At the DFT (r2SCAN) level, gallium phosphide (110) with a dinickel silicide overlayer shows an interface energy E_int of 1.19 J/m2.
According to DFT (r2SCAN), AlGaN2(10-10) with a nickel monosilicide overlayer has an interface energy E_int of 1.17 J/m2.
At the DFT (r2SCAN) level, Ni3B on SiGe(001) shows an interface energy E_int of 0.24 J/m2.
At the DFT (r2SCAN) level, boron phosphide (110) with a platinum silicide overlayer shows an interface energy E_int of 1.48 J/m2.
According to DFT (r2SCAN), cadmium sulfide (000-1) with a PdSn overlayer has an interface energy E_int of 0.90 J/m2.
At the DFT (r2SCAN) level, cadmium selenide (10-10) with a CuAl overlayer shows an interface energy E_int of 0.65 J/m2.
At the DFT (r2SCAN) level, β-Ga2O3(100) with a nickel monoboride overlayer shows an interface energy E_int of 1.83 J/m2.
According to DFT (r2SCAN), aluminum nitride (0001) with an YNi overlayer has an interface energy E_int of 1.38 J/m2.
At the DFT (r2SCAN) level, aluminum nitride (0001) with a scandium dihydride overlayer shows an interface energy E_int of 1.67 J/m2.
At the DFT (r2SCAN) level, diamond(001) with a niobium monoxide overlayer shows an interface energy E_int of 1.99 J/m2.
According to DFT (r2SCAN), β-Ga2O3(001) with a Ni5Ga3 overlayer has an interface energy E_int of 1.65 J/m2.
According to DFT (r2SCAN), SiGe(110) with a V3Ge overlayer has an interface energy E_int of 0.784 J/m2.
At the DFT (r2SCAN) level, zinc selenide (110) with a titanium overlayer shows an interface energy E_int of -0.323 J/m2.
According to DFT (r2SCAN), c-BN(001) with a NbIr overlayer has an interface energy E_int of 3.80 J/m2.
At the DFT (r2SCAN) level, NiSi2 on Si(111), with segregated Pd shows an interface energy E_int of 0.39 J/m2.
At the DFT (r2SCAN) level, Mg on InAlP2(001) shows an interface energy E_int of -0.11 J/m2.
At the DFT (r2SCAN) level, 4H-SiC(000-1) with a scandium arsenide overlayer shows an interface energy E_int of 2.14 J/m2.
At the DFT (r2SCAN) level, germanium(110) with a Ti3Ir overlayer shows an interface energy E_int of 0.19 J/m2.
At the DFT (r2SCAN) level, Zr3Au on InGaP2(110) shows an interface energy E_int of -1.19 J/m2.
According to DFT (r2SCAN), NbRh on ZnO(10-10) has an interface energy E_int of 0.72 J/m2.
At the DFT (r2SCAN) level, Mo3Si on Ge(111) shows an interface energy E_int of 1.57 J/m2.
According to DFT (r2SCAN), O-terminated diamond(001) with a RuZn3 overlayer has an interface energy E_int of -2.10 J/m2.
At the DFT (r2SCAN) level, Mo5Si3 on Si(111), with segregated Ga shows an interface energy E_int of 1.31 J/m2.
According to DFT (r2SCAN), cadmium sulfide (0001) with an Ir2Si overlayer has an interface energy E_int of 1.08 J/m2.
At the DFT (r2SCAN) level, gallium nitride (0001) with a TaPt3 overlayer shows an interface energy E_int of 1.97 J/m2.
At the DFT (r2SCAN) level, silicon(001) with a ZrNi2Si2 overlayer shows an interface energy E_int of 1.13 J/m2.
According to DFT (r2SCAN), InGaP2(110) with a tantalum hemicarbide overlayer has an interface energy E_int of 0.94 J/m2.
According to DFT (r2SCAN), silicon(001) with a Ti2Pd3 overlayer has an interface energy E_int of 0.27 J/m2.
At the DFT (r2SCAN) level, cadmium selenide (000-1) with a gadolinium overlayer shows an interface energy E_int of -3.25 J/m2.
According to DFT (r2SCAN), zinc oxide (0001) with a Hf2Ga overlayer has an interface energy E_int of -5.59 J/m2.
According to DFT (r2SCAN), NbO on In2AsP(110) has an interface energy E_int of -0.40 J/m2.
At the DFT (r2SCAN) level, beryllium telluride (001) with a Ni4B3 overlayer shows an interface energy E_int of 1.46 J/m2.